Calculated properties

Task: estimate the rev-vdW-DF2 result for Cr2AlC MAX phase in P63/mmc.
Answer: site-resolved spin magnetic moment of Cr 0.43 μB and site-resolved spin magnetic moment of C 0.02 μB